First-principles data

compound  symmetry  method  result
BaRh2Zn2  I4/mmm  DFT (r2SCAN)  electric field gradient (EFG) Vzz at zinc nuclei 5.95 ×10²¹ V/m²; η of the EFG at Zn 0.00; Zn quadrupolar coupling constant CQ (absolute value) 17.6 MHz; highest Zn NQR frequency 5.27 MHz
La2Mg3Pd2  C2/m  DFT (r2SCAN)  electric field gradient (EFG) Vzz at lanthanum nuclei 4.05 ×10²¹ V/m²; η of the EFG at La 0.99; La quadrupolar coupling constant CQ (absolute value) 20.2 MHz; highest La NQR frequency 3.87 MHz; electric field gradient (EFG) Vzz at palladium nuclei 10.2 ×10²¹ V/m²; η of the EFG at Pd 0.69
Pb2TiO(SeO3)2ClF  P21  DFT (r2SCAN)  electric field gradient (EFG) Vzz at titanium nuclei -1.96 ×10²¹ V/m²; η of the EFG at Ti 0.60; Ti quadrupolar coupling constant CQ (absolute value) 11.7 MHz; highest Ti NQR frequency 2.42 MHz; electric field gradient (EFG) Vzz at chlorine nuclei -2.25 ×10²¹ V/m²; η of the EFG at Cl 0.38
SrYb2O4  Pnma  DFT (r2SCAN)  electric field gradient (EFG) Vzz at strontium nuclei -2.35 ×10²¹ V/m²; η of the EFG at Sr 0.20; Sr quadrupolar coupling constant CQ (absolute value) 17.3 MHz; highest Sr NQR frequency 2.88 MHz
K2Cu2NpTe4  C2/m  r2SCAN+rVV10  electric field gradient (EFG) Vzz at potassium nuclei -0.58 ×10²¹ V/m²; η of the EFG at K 0.12; K quadrupolar coupling constant CQ (absolute value) 0.851 MHz; highest K NQR frequency 0.426 MHz; electric field gradient (EFG) Vzz at copper nuclei -1.17 ×10²¹ V/m²; η of the EFG at Cu 0.78
K4YU3S8  R-3m  r2SCAN+rVV10  electric field gradient (EFG) Vzz at yttrium nuclei 1.59 ×10²¹ V/m²; η of the EFG at Y 0.00
Ba2As  I4/mmm  r2SCAN+rVV10  electric field gradient (EFG) Vzz at arsenic nuclei -3.31 ×10²¹ V/m²; η of the EFG at As 0.00; As quadrupolar coupling constant CQ (absolute value) 24.9 MHz; highest As NQR frequency 12.4 MHz
TlAuCl2  R-3m  r2SCAN+rVV10  electric field gradient (EFG) Vzz at thallium nuclei -7.34 ×10²¹ V/m²; η of the EFG at Tl 0.00; electric field gradient (EFG) Vzz at chlorine nuclei 17.2 ×10²¹ V/m²; η of the EFG at Cl 0.00; Cl quadrupolar coupling constant CQ (absolute value) 33.9 MHz; highest Cl NQR frequency 17.0 MHz
Y6Te3SeS2  C2/m  r2SCAN+rVV10  electric field gradient (EFG) Vzz at selenium nuclei -2.24 ×10²¹ V/m²; η of the EFG at Se 0.15; electric field gradient (EFG) Vzz at sulfur nuclei -0.59 ×10²¹ V/m²; η of the EFG at S 0.08; S quadrupolar coupling constant CQ (absolute value) 0.988 MHz; highest S NQR frequency 0.495 MHz
Zr(BH4)4  P-43m  r2SCAN+rVV10  electric field gradient (EFG) Vzz at zirconium nuclei 0.00 ×10²¹ V/m²; electric field gradient (EFG) Vzz at boron nuclei -1.36 ×10²¹ V/m²; η of the EFG at B 0.00; B quadrupolar coupling constant CQ (absolute value) 1.34 MHz; highest B NQR frequency 0.668 MHz
YTi2Ru3  P4/mmm  DFT (r2SCAN)  electric field gradient (EFG) Vzz at yttrium nuclei -4.17 ×10²¹ V/m²; η of the EFG at Y 0.00; electric field gradient (EFG) Vzz at titanium nuclei -0.20 ×10²¹ V/m²; η of the EFG at Ti 0.00; Ti quadrupolar coupling constant CQ (absolute value) 1.19 MHz; highest Ti NQR frequency 0.255 MHz
MnGa2Al6  P-62m  DFT (r2SCAN)  electric field gradient (EFG) Vzz at manganese nuclei 0.60 ×10²¹ V/m²; η of the EFG at Mn 0.00; Mn quadrupolar coupling constant CQ (absolute value) 4.83 MHz; highest Mn NQR frequency 1.45 MHz; electric field gradient (EFG) Vzz at gallium nuclei 6.16 ×10²¹ V/m²; η of the EFG at Ga 0.00
YMn6Al6  Imm2  DFT (r2SCAN)  electric field gradient (EFG) Vzz at yttrium nuclei -2.24 ×10²¹ V/m²; η of the EFG at Y 0.18
CsP2AtO8  C2/m  DFT (r2SCAN)  electric field gradient (EFG) Vzz at astatine nuclei -29.5 ×10²¹ V/m²; η of the EFG at At 0.23
Li3YSc2Te6  C2/m  r2SCAN+rVV10  electric field gradient (EFG) Vzz at yttrium nuclei -0.28 ×10²¹ V/m²; η of the EFG at Y 0.94; electric field gradient (EFG) Vzz at scandium nuclei -0.48 ×10²¹ V/m²; η of the EFG at Sc 0.15; Sc quadrupolar coupling constant CQ (absolute value) 2.58 MHz; highest Sc NQR frequency 0.552 MHz
Li4BeF6  Cc  DFT (r2SCAN)  electric field gradient (EFG) Vzz at beryllium nuclei 0.083 ×10²¹ V/m²; η of the EFG at Be 0.65; Be quadrupolar coupling constant CQ (absolute value) 0.106 MHz; highest Be NQR frequency 0.057 MHz
Fr2NbOF5  I4mm  DFT (r2SCAN)  electric field gradient (EFG) Vzz at francium nuclei 4.38 ×10²¹ V/m²; η of the EFG at Fr 0.16; electric field gradient (EFG) Vzz at niobium nuclei -12.2 ×10²¹ V/m²; η of the EFG at Nb 0.00; Nb quadrupolar coupling constant CQ (absolute value) 94.5 MHz; highest Nb NQR frequency 15.8 MHz
LaPt2Al4Si  P4/nmm  DFT (r2SCAN)  electric field gradient (EFG) Vzz at lanthanum nuclei 14.9 ×10²¹ V/m²; η of the EFG at La 0.00; La quadrupolar coupling constant CQ (absolute value) 74.2 MHz; highest La NQR frequency 15.9 MHz; electric field gradient (EFG) Vzz at aluminum nuclei 2.03 ×10²¹ V/m²; η of the EFG at Al 0.41
Na2AgAs  Cmcm  DFT (r2SCAN)  electric field gradient (EFG) Vzz at sodium nuclei -0.64 ×10²¹ V/m²; η of the EFG at Na 0.34; Na quadrupolar coupling constant CQ (absolute value) 1.60 MHz; highest Na NQR frequency 0.816 MHz; electric field gradient (EFG) Vzz at silver nuclei -19.7 ×10²¹ V/m²; η of the EFG at Ag 0.37
AgCu2SbSe4  I-42m  DFT (r2SCAN)  electric field gradient (EFG) Vzz at silver nuclei 2.21 ×10²¹ V/m²; η of the EFG at Ag 0.00; electric field gradient (EFG) Vzz at copper nuclei -0.81 ×10²¹ V/m²; η of the EFG at Cu 0.00; Cu quadrupolar coupling constant CQ (absolute value) 4.30 MHz; highest Cu NQR frequency 2.15 MHz
Ca3In3Al  C2/m  DFT (r2SCAN)  electric field gradient (EFG) Vzz at aluminum nuclei 1.16 ×10²¹ V/m²; η of the EFG at Al 0.02; Al quadrupolar coupling constant CQ (absolute value) 4.13 MHz; highest Al NQR frequency 1.24 MHz
AgAu2In2  P4/mbm  DFT (r2SCAN)  electric field gradient (EFG) Vzz at silver nuclei 9.35 ×10²¹ V/m²; η of the EFG at Ag 0.00; electric field gradient (EFG) Vzz at indium nuclei 8.22 ×10²¹ V/m²; η of the EFG at In 0.38; In quadrupolar coupling constant CQ (absolute value) 153 MHz; highest In NQR frequency 25.3 MHz
Ba6Sb2AsI3  C2/m  r2SCAN+rVV10  electric field gradient (EFG) Vzz at antimony nuclei 4.74 ×10²¹ V/m²; η of the EFG at Sb 0.00; Sb quadrupolar coupling constant CQ (absolute value) 62.3 MHz; highest Sb NQR frequency 18.7 MHz; electric field gradient (EFG) Vzz at arsenic nuclei 3.04 ×10²¹ V/m²; η of the EFG at As 0.00
Ba2CaCuGa2F14  C2/c  r2SCAN+U  electric field gradient (EFG) Vzz at barium nuclei 5.12 ×10²¹ V/m²; η of the EFG at Ba 0.31; Ba quadrupolar coupling constant CQ (absolute value) 29.2 MHz; highest Ba NQR frequency 14.9 MHz; electric field gradient (EFG) Vzz at calcium nuclei 2.38 ×10²¹ V/m²; η of the EFG at Ca 0.85